DFT results

compound  symmetry  method  remark  total spin moment [μB per formula unit]
LaCuSiTe4  P4/nbm  r2SCAN+rVV10  -  0.00
GaFeCdCaO<sub>5</sub>  P2<sub>1</sub>2<sub>1</sub>2<sub>1</sub>  r2SCAN+U  -  0.00
GaCuPd<sub>2</sub>  I4/mmm  GGA-PBEsol  -  0.00
rosiaite (lead metaantimonate)  -  r2SCAN+rVV10  -  0.00
Ag<sub>2</sub>Pd<sub>2</sub>Hf  Cmcm  GGA-PBEsol  -  0.00
Ni<sub>2</sub>YGe<sub>2</sub>  I4/mmm  r2SCAN+U  -  0.00
LiPt2Cu  R-3m  r2SCAN meta-GGA  -  0.00
2H-barium manganite  P6<sub>3</sub>/mmc  r2SCAN meta-GGA  other calculations of this phase find no net moment  3.0